DFT results

Compound, Space group, Case, Theory, Result
C₂Ge₃Si₃, Cm, -, r2SCAN, volume 15 Å^3/atom
NiBiSe, P213, "(001) surface, 9.2 Å film", HSE06, vacuum work function 4.4 eV